Calculated properties

Crystal; Symmetry; Method; Remark; Magnetic moment per formula unit [μB]
Y2NbB4N; P63/mmc; DFT (r2SCAN); -; 0.00
Na₂MgCuH₆; Fm3̄m, No. 225; DFT (r2SCAN); -; 0.00
CrTa₄NbC₆; P2/m, No. 10; DFT-PBEsol; another spin order may be lower; 1.53
CsKO2; Imm2; DFT (r2SCAN); -; 0.00
BaMgH₄; Cmcm, No. 63; DFT (r2SCAN); -; 0.00
Y₂CI₂; R3̄m, No. 166; r²SCAN+D4; -; 0.00
KMgRhF₆; Pnma, No. 62; rev-vdW-DF2; -; 0.00
Fe₂OF₄; I4̄2m, No. 121; r²SCAN+U; -; 0.00
Er₃Sb₂Te; P3̄m1, No. 164; hybrid DFT (HSE06); another spin order may be lower; 9.10
KLu₂FeO₆; R3̄, No. 148; DFT-PBEsol; another spin order may be lower; 3.0
NaInNpS4; Imma; r²SCAN+rVV10; -; 0.00
MnCoNi₆; P4/mmm, No. 123; DFT-PBE; -; 8.94
Y₁₄Ge₄O₂₉F₅; P1, No. 1; DFT (r2SCAN); -; 5.00
VCo₅Ga₆; Immm, No. 71; SOGGA; another spin order may be lower; 3.06
Ag₈Zn₁₆Al₇BO₃₂; I4̄2m, No. 121; r²SCANh; -; 0.00
PrMgGa3; Cmcm; DFT (r2SCAN); 4f moments left out; 0.00